Formula; Symmetry; Functional; Remark; Result
Ba8In2Ga; C2/m; GGA-PBEsol; -; "unit cell volume 928.8 Å³; number of atoms in the cell 22"
Hg3SSeTe; P3m1; GGA-PBEsol; -; "unit cell volume 177.8 Å³; number of formula units Z 1"
CuSi2P3; Cc; HSE06 hybrid DFT; -; unit cell volume (24 atoms) 430.6 Å³
Cd3Zn5S8; P3m1; GGA-PBEsol; -; unit cell volume (16 atoms) 339.6 Å³
lithium trifluoroberyllate; C2/c; r2SCAN meta-GGA; -; "unit cell volume 374.8 Å³; number of atoms in the cell 40"
Sb3AsAg4Se8; R-3m; r2SCAN meta-GGA; -; "unit cell volume (hexagonal axes) 1116 Å³; number of formula units Z 3; volume per atom 23.26 Å³"
dhcp aluminium; P63/mmc; EAM (force field); -; "unit cell volume 66.44 Å³; number of atoms in the cell 4"
Al2B3P4N; R3m; GGA-PBEsol; -; "unit cell volume (hexagonal axes) 404.0 Å³; number of formula units Z 3"
MnNi2; Cmcm; GGA-PBEsol; not the ground state; "unit cell volume (Z = 4) 125.3 Å³; volume per atom 10.44 Å³"
TaNb3As2P2; Cm; GGA-PBE; -; unit cell volume (16 atoms) 268.7 Å³
CsYCdTe3; Cmcm; r2SCAN meta-GGA; -; unit cell volume (Z = 4) 921.6 Å³
Ti2Ta5Ga3C4; P63/mmc; r2SCAN meta-GGA; -; "unit cell volume (28 atoms) 380.5 Å³; volume per atom 13.59 Å³"
Na3AuO2; P42/mnm; r2SCAN meta-GGA; -; "unit cell volume 425.5 Å³; number of formula units Z 4"
Sc2Co3Pt; R-3m; r2SCAN meta-GGA; -; unit cell volume (hexagonal axes, 18 atoms) 265.0 Å³
NbB4; Immm; PET-OMat-S (machine-learned potential); -; "unit cell volume (10 atoms) 92.21 Å³; volume per atom 9.221 Å³"
Cs8Zn11GeS16; P1; r2SCAN meta-GGA; -; "unit cell volume (36 atoms) 944.3 Å³; volume per atom 26.23 Å³"
Cd4ZnSTe4; Cm; GGA-PBEsol; -; "unit cell volume 614.5 Å³; number of atoms in the cell 20; volume per atom 30.73 Å³"
AlB5N6; Pm; rev-vdW-DF2; -; "unit cell volume 110.6 Å³; number of atoms in the cell 12"
TlCu18In9Ga8O36; P-3m1; r2SCAN meta-GGA; -; unit cell volume (Z = 1) 900.0 Å³
Ga4Al2NSb5; Pm; GGA-PBEsol; -; "unit cell volume 304.9 Å³; number of formula units Z 1; volume per atom 25.41 Å³"
Cd4SeTe3; Cm; Stillinger-Weber (force field); -; "unit cell volume (16 atoms) 517.3 Å³; volume per atom 32.33 Å³"
ScPS4; P-1; PET-OMAD-S+D3(BJ) (machine-learned potential); -; "unit cell volume 237.8 Å³; number of atoms in the cell 12; volume per atom 19.81 Å³"
Ba2WRe2O12; C2/c; r2SCAN meta-GGA; -; unit cell volume (Z = 4) 1226 Å³
Sr6Mn2Fe2O13; Cmmm; r2SCAN meta-GGA; -; "unit cell volume 596.6 Å³; number of atoms in the cell 46"
titanium orthosilicate; P321; GGA-PBE; -; "unit cell volume 229.2 Å³; number of atoms in the cell 12; volume per atom 19.10 Å³"
Rn; Fm-3m; r²SCAN+D3(BJ); -; "unit cell volume 264.2 Å³; number of atoms in the cell 4"
diindium selenide; Pn-3m; GGA-PBEsol; -; unit cell volume (6 atoms) 286.8 Å³
double perovskite Ba2LuSbO6; -; GGA-PBEsol; -; "unit cell volume 577.3 Å³; number of atoms in the cell 40"
NaNCO; R3m; GGA-PBEsol; -; "unit cell volume (hexagonal axes) 170.3 Å³; number of formula units Z 3; volume per atom 14.19 Å³"
U2Ga3Al; P-6m2; r2SCAN meta-GGA; -; unit cell volume (6 atoms) 128.9 Å³
Mg5In2; C2/m; PET-MAD-S 1.6 (machine-learned potential); doubtful; "unit cell volume (Z = 4) 641.0 Å³; volume per atom 22.89 Å³"
NaMg2GaO4; I-42m; MACE-MPA-0 (machine-learned potential); -; "unit cell volume (16 atoms) 205.3 Å³; volume per atom 12.83 Å³"